{"compound": "ZrTi2", "space_group": "P6/mmm", "system": "(11-21) surface", "method": "DFT-r2SCAN", "work function [eV]": 3.4}